Crystal; Symmetry; Functional; L* value; Colour parameter a*; CIE 1976 b* coordinate; Chroma in the CIE L*a*b* colour space
Ac2Pt3GaSi4; P-4m2; r2SCAN; 75; 0.00; 6; 6